[DFT (r2SCAN)] Ni5PdP2 (Immm): intensity reflection coefficient at 450 nm = 49 %, intensity reflection coefficient at 550 nm = 50 %, intensity reflection coefficient at 633 nm = 52 %, intensity reflection coefficient at 650 nm = 53 %
[DFT (r2SCAN)] La2MgRuC (P4/mmm): intensity reflection coefficient at 450 nm = 49 %, intensity reflection coefficient at 550 nm = 55 %, intensity reflection coefficient at 633 nm = 53 %, intensity reflection coefficient at 650 nm = 55 %